DFT results

We ran mTASK on La2TlO4F [C2/m, No. 12] and found that its mean electron mass is 0.38 electron masses. When CaCu2Sb2 [P4/nmm, No. 129] is calculated with DFT (r2SCAN), the states at Fermi level with spin-orbit coupling is 0.25 per eV per atom. When ScZrNiSi2 [C2/m, No. 12] is calculated with DFT (r2SCAN), the mean interband ε2 from 800 to 2500 nm is 29. We ran DFT (r2SCAN) on Sc7In3 [Immm] and found that its net moment is 0.38 μB per atom. We ran r²SCAN+U on Cu8GeSi3O16 [C222, No. 21] and found that its net moment is 0.00 μB per atom. When Ga2Sc2AlN5 [R3m, No. 160] (P = 9 GPa) is calculated with r²SCAN+D3(BJ)-ATM, the mean electronic relative permittivity is 7.762 and the long-wavelength refractive index (mean over directions) is 2.786. We ran PBEsol on HSE06 bands+SOC on free holes in chalcopyrite silver aluminum sulfide (remark: At their thermal speed the carriers would travel less than 0.5 nm between collisions, so transport in bands, which the calculation assumes, doesn't hold) and found that its highest phonon energy is 61 meV. We ran DFT (r2SCAN) on Os-189 Moessbauer spectrometry of Ba2OsO5(OH) [Cm, No. 8] and found that its isomer shift against a source of ¹⁸⁹Ir (Os) is -2.06 mm/s. We ran DFT-PBEsol on Mg4Rh2SnGe [P-6m2, No. 187] and found that its lowest optical phonon at the zone centre (negative if imaginary) is 78.48 cm⁻¹. We ran r²SCAN+U and HSE06 on CaCoF6 [R-3, No. 148] and found that its electronic permittivity is 2.48, its ionic permittivity is 3.14, its refractive index is 1.58, its birefringence is 0.012, its reflectance below the gap is 0.050 and its electronic polarisability is 8.28 Å³ per formula unit. When BaGa2B2O7 [Cmcm, No. 63] is calculated with Boltzmann equation in r²SCAN, the share of the lattice thermal conductivity that is tunnelling between modes at 300 K by the Boltzmann equation in r2SCAN is 8.00 %, the ratio of the best direction's lattice thermal conductivity to the worst's at 300 K by the Boltzmann equation in r2SCAN is 1.33, the lattice thermal conductivity in its worst direction at 300 K by the Boltzmann equation in r2SCAN is 3.50 W/(m K), the mean width of the phonons, as a share of their frequency, in r2SCAN at 300 K is 2.5 % and the mean lattice thermal conductivity at 300 K by the Boltzmann equation in r2SCAN is 4.10 W/(m K). We ran DFT (r2SCAN) on La8Ga2Si [C2/m] and found that its width of hyperbolic range is 0.00 eV and its mean interband ε2 from 800 to 2500 nm is 49. We ran PET-OMat-S (machine-learned potential) on AgCuHgGeTe4 [I-4, No. 82] and found that its lowest optical phonon at the zone centre (negative if imaginary) is 29.78 cm⁻¹. When Ba4PdTaO8 [Cmmm, No. 65] is calculated with hybrid DFT (HSE06), the electronic permittivity is 4.70, the refractive index is 2.17, the birefringence is 0.010, the reflectance below the gap is 0.136 and the electronic polarisability is 29.7 Å³ per formula unit. We ran hybrid DFT (HSE06) on Ni on Ge's site in amorphous GeO2 (mean over sites) (remark: this method missed its lab check; a learned potential made the glass) and found that its vertical level above valence band (charge +1 to 0) is 3.54 eV, its vertical level below conduction band (charge +1 to 0) is 1.69 eV, its vertical level above valence band (charge 0 to -1) is 3.12 eV, its vertical level below conduction band (charge 0 to -1) is 2.11 eV, its vertical level above valence band (charge -1 to 0) is 0.97 eV and its vertical level below conduction band (charge -1 to 0) is 4.25 eV. When tetragonal tungsten bronze K2LaTa5O15 is calculated with DFT (r2SCAN), the computed least direct gap with spin-orbit coupling is 3.46 eV.